Formula  Space group  Method  Result
CuAu6Zn8  R-3  r2SCAN  unit cell volume (hexagonal axes) 767.7 Å³; number of atoms in the cell 45
rocksalt HfN  Fm3̄m  revPBE  unit cell volume 95.20 Å³; number of atoms in the cell 8
zincblende AlAs  -  PBEsol+D4  cell volume V (Z = 4) 179.6 Å³
orthorhombic PdSi₂  Pnnm  PET-MAD-S 1.6 (machine-learned potential)  unit cell volume 94.81 Å³; number of formula units Z 2
orthorhombic TiW₂Ru  Immm  optB88-vdW  cell volume V 123.3 Å³; number of formula units Z 2; volume per atom 15.42 Å³
orthorhombic CeNiSi₂  Cmcm  r2SCAN  cell volume V (Z = 4) 270.7 Å³
tetragonal CuAl₃  I4/mmm  PBE  unit-cell volume 121.8 Å³; number of atoms in the cell 8
trigonal Zn₂STe  P3m1  Stillinger-Weber (force field)  unit-cell volume 290.1 Å³; number of formula units Z 3; volume per atom 24.17 Å³
monoclinic Cr(BF₄)F  P2/c  r2SCAN+rVV10  unit cell volume 163.0 Å³; number of formula units Z 2
ZrAl3-type Pd3In  I4/mmm  HSEsol+SOC  unit-cell volume (16 atoms) 247.7 Å³
tetragonal Ga₂BiAs  P4̄m2  r2SCAN  unit cell volume (Z = 1) 108.6 Å³; volume per atom 27.16 Å³
MnCoGeSi11  P21  PBE  unit-cell volume (Z = 2) 423.9 Å³; volume per atom 15.14 Å³